Computed values

| Compound | Symmetry | Case | Functional | Result |
|---|---|---|---|---|
| MgCrSi2O6 | Pbca | - | r2SCAN+U shifted to the HSE06 gap | onset of direct absorption at 1 per μm 3.85 eV; calculated onset above band gap 0.01 eV; onset of direct absorption at 10 per μm 7.25 eV; direct absorption at 589 nm 0.00 per μm; efficiency of an ideal solar cell 0.5 μm thick by direct absorption 0.1 % |
| HoNiSb | F-43m | for T = 300 K | r²SCAN | median free path (heat carriers) 33 nm; median speed (heat carriers) 2.4 km/s; median lifetime (heat carriers) 16 ps |
| Mg2AsI6Br | P-1 | - | an independent-particle absorption spectrum (r2SCAN, shifted to HSE06's gap) | calculated height of the onset of absorption above the band gap 0.02 eV; birefringence at 589 nm 0.216; refractive index at 589 nm 2.38 |
| K2TlPuO6 | Fm-3m | - | r²SCAN | net magnetic moment 0.00 μB per atom |
| Rh4Zn2SnSi | P4/mmm | Sb substituting for Sn, 1 in 4 | HSE06 | substitution energy 0.42 eV |
| ZnH4C4O4 | C2/c | - | r²SCAN | electronic permittivity 2.47; ionic permittivity 1.40; refractive index 1.57; birefringence 0.140; reflectance below the gap 0.049; electronic polarisability 10.5 Å³ per formula unit |
| rhombohedral NaNbO3 | R3c | - | r²SCAN | highest vibration at Γ, without the longitudinal shift 916 cm⁻¹; scattering efficiency of the strongest Raman line between 120 and 400 cm⁻¹ 1450.8 10⁻⁹ per cm and steradian; share of the strongest Raman line between 120 and 400 cm⁻¹ in the spectrum's area 18 %; scattering efficiency of all the Raman lines between 120 and 400 cm⁻¹, longitudinal ones aside 4698.0 10⁻⁹ per cm and steradian |
| cubic NaF(100)/tetragonal TlAlF4(001) interface | - | - | r2SCAN+rVV10 | work of separation 0.154 J/m²; shortest distance across 3.20 Å; interface dipole -0.225 eV |
| Mn3Fe2Ge3 | P63/mcm | double counting: fixed, kelvin: 600 | r2SCAN+DMFT at 600 K with a fixed double counting, paramagnetic | paramagnet's gap by DMFT 0.0 eV; paramagnet's largest lasting local moment along one axis by DMFT 2.95 μB; largest instantaneous local moment along one axis by DMFT 3.26 μB |
| GeSi3 | C2/m | - | r2SCAN+rVV10 | volume 20.6 Å³ per atom |
| Sr4Sc4In3Ga | I4mm | under uniaxial strain of +2% in the [110] direction | optPBE-vdW | calculated band gap 0.00 eV |
| CeHfFe2H6 | R-3m | - | r²SCAN | field gradient Vzz (Hf) 16.4 ×10²¹ V/m²; field gradient's asymmetry (Hf) 0.00; quadrupole coupling size (Hf) 1340 MHz; highest NQR line (Hf) 287 MHz; field gradient Vzz (Fe) 5.85 ×10²¹ V/m²; field gradient's asymmetry (Fe) 0.00 |